Simulation summary

compound & symmetry & method & result \\
\hline
VPd14Pt & P4/mmm & r²SCAN & net moment 1.90 μB/formula unit \\
La3PS3 & No. 161 & r²SCAN & magnetic moment per formula unit 0.00 μB \\